Calculations on chalcopyrite MgSnP2 with HSE06 yield a HSE06 hole complexity factor of 1.1, a smallest principal hole effective mass (HSE06) of 0.52 m_0, a largest principal hole effective mass (HSE06) of 0.67 m_0, a smallest HSE06 direct gap between the top two valence bands near the band edge of 0.05 eV, an assured p-type complexity factor at the HSE06 level of 1.1 and an assured hole DOS mass mdh calculated with the HSE06 hybrid functional of 0.66 m_0.